{"formula": "AlInN2(010) [Pmc21] [wurtzite (10-10)] on a Lu2O3(100) [Ia-3] substrate", "xc": "r²SCAN+rVV10 with HSE06 band edges", "hole barrier from AlInN2 into Lu2O3 [eV]": 1.04, "electron barrier from Lu2O3 into AlInN2 [eV]": -2.17}
{"formula": "LiSrLaTeO6", "sg": "#216", "xc": "HSE06", "calculated smallest direct gap [eV]": 5.54, "calculated band gap with SOC [eV]": 5.54, "calculated minimum direct band gap with spin-orbit coupling [eV]": 5.54}
{"formula": "Pnma Cr3C2(001) on C2/m Ca3V2O8(100)", "xc": "r²SCAN+rVV10 with HSE06 band edges", "remark": "this method failed a lab check: a barrier's change between two metals on one substrate", "n-SBH [eV]": 0.645, "p-SBH [eV]": 4.36}
{"formula": "Cs2BeTiS4", "sg": "#70", "xc": "HSE06", "calculated smallest direct gap [eV]": 3.20, "calculated band gap with SOC [eV]": 3.20}
{"formula": "La2Mn3FeSi4", "sg": "P-4m2", "xc": "r2SCAN", "electron occupation of the 3d subshell per iron atom": 6.9, "centre of gravity of the occupied Fe 3d states with respect to the Fermi energy [eV]": -1.74, "electron occupation of the 3p subshell per silicon atom": 3.2, "centre of gravity of the occupied Si 3p states with respect to the Fermi energy [eV]": -3.12}
{"formula": "Co71Zr7P22 metallic glass", "xc": "r2SCAN", "remark": "a learned potential made the glass", "density ρ [g/cc]": 7.860, "formation energy E_f [eV atom⁻¹]": -0.252}
{"formula": "Pb2HfTiO6", "sg": "Fm-3m", "xc": "AM05", "calculated min. direct gap [eV]": 2.509}
{"formula": "NaTlAg2Cl6", "sg": "#146", "xc": "r²SCAN+rVV10", "occupied Cl 3p band center relative to the valence band maximum [eV]": -2.77}